DFT results

the BiSiTe3(01-15) surface [R-3] (terminated by Te over Te, Bi, Si and Te, from the bulk band edges) was studied in r2SCAN+rVV10, where its surface IP equals 5.06 eV.
LaGaH4F2 [I4/mmm] was studied in HSE06, where its calculated E_gap equals 2.74 eV.
Within PET-OMat-S (machine-learned potential), BSiAsN4 [R3] is found to have a Hill-averaged shear modulus G_H of 75.44 GPa, a Young's modulus (Voigt–Reuss–Hill average) of 198.5 GPa, an elastic stiffness coefficient c11 of 368.9 GPa, an elastic stiffness coefficient c12 of 96.05 GPa, an elastic stiffness coefficient c13 of 96.56 GPa and an elastic stiffness coefficient c33 of 303.9 GPa.
Within r²SCAN, SrPb2Cl6 [Pnnm] is found to have a calculated E_gap of 3.97 eV.